First-principles data

InScO3 [P63/mmc, No. 194]
functional: DFT (PBEsol)
unit cell volume (10 atoms): 127.8 Å³

SnWS2Se2 [P-6m2, No. 187]
functional: r²SCAN+rVV10
unit cell volume: 129.3 Å³
number of atoms in the cell: 6

La2WO6 [C2/c, No. 15]
functional: DFT (PBE)
unit cell volume: 550.8 Å³
number of atoms in the cell: 36

Ti2Fe2Rh2SiAl [P-4m2]
functional: BEEF-vdW
unit cell volume (8 atoms): 104.8 Å³

La13Rh4Sb9Te4 [R3, No. 146]
functional: DFT (r2SCAN)
unit cell volume (hexagonal axes, Z = 3): 2873 Å³

AgAlWO5 [Cc, No. 9]
functional: DFT (r2SCAN)
unit cell volume: 411.8 Å³
number of atoms in the cell: 32
volume per atom: 12.87 Å³

MnAlSn [Pnma]
functional: PET-OMat-S (machine-learned potential)
unit cell volume (Z = 4): 189.6 Å³

Li2MgHgBi2 [P-4m2, No. 115]
functional: SOGGA
unit cell volume: 155.0 Å³
number of formula units Z: 1

Ca2PN3 [Cmce, No. 64]
functional: PET-OMAD-S (machine-learned potential)
unit cell volume: 593.4 Å³
number of atoms in the cell: 48
volume per atom: 12.36 Å³

K3Na2Sr3Nb4Mo4O24 [P-43m, No. 215]
functional: DFT (r2SCAN)
unit cell volume: 499.2 Å³
number of atoms in the cell: 40

Sr3B6O11F2 [P21, No. 4]
functional: DFT (r2SCAN)
unit cell volume: 484.9 Å³
number of atoms in the cell: 44
volume per atom: 11.02 Å³

Cr3Mn4C3 [P63mc]
functional: DFT (PBE)
unit cell volume: 182.0 Å³
number of formula units Z: 2